Calculated properties

Formula, Symmetry, Functional, Formation energy per atom [eV/atom]
KAgBr2, P4/nmm, r2SCAN+D3(BJ)-ATM, -1.29